Within r²SCAN, Ti3Mo5 (space group P4mm) is found to have a cell volume V of 127.3 Å³, a number of atoms in the cell of 8 and a volume per atom of 15.91 Å³.
Within r²SCAN+rVV10, SBr4 (space group Fdd2) is found to have a cell volume V (40 atoms) of 1130 Å³.
In6Ga2Te3Se3S2 (space group Cm) was studied in MACE-MPA-0+D3(BJ) (machine-learned potential), where its cell volume V equals 956.1 Å³, its number of formula units Z equals 2 and its volume per atom equals 29.88 Å³.
AlPO4 (space group Cmcm) was studied in PBE0, where its cell volume V equals 233.0 Å³ and its number of atoms in the cell equals 24.
SrCaBr4 (space group R-3m) was studied in PET-MAD-S 1.6 (machine-learned potential), where its cell volume V (hexagonal axes) equals 574.8 Å³, its number of atoms in the cell equals 18 and its volume per atom equals 31.93 Å³.
Within r²SCAN, Sr5PtC2S2 (space group Cmcm) is found to have a cell volume V (40 atoms) of 1096 Å³.
BaRhSb (space group P213) was studied in r²SCAN+rVV10, where its cell volume V (Z = 4) equals 344.5 Å³.
Within GGA-PBEsol, Ba3Bi2 (space group P-3m1) is found to have a cell volume V (Z = 1) of 223.0 Å³ and a volume per atom of 44.61 Å³.
Within r²SCAN+U, RaSrMnWO6 (space group F-43m) is found to have a cell volume V of 552.0 Å³, a number of atoms in the cell of 40 and a volume per atom of 13.80 Å³.
Within r²SCAN, UPd2Si2 (space group I4/mmm) is found to have a cell volume V of 172.1 Å³ and a number of formula units Z of 2.
ZnSnPAs (space group R3m) was studied in AM05, where its cell volume V (hexagonal axes) equals 285.3 Å³ and its number of atoms in the cell equals 12.
LaAl (space group Cmcm) was studied in PBE+D3, where its cell volume V (Z = 8) equals 406.6 Å³.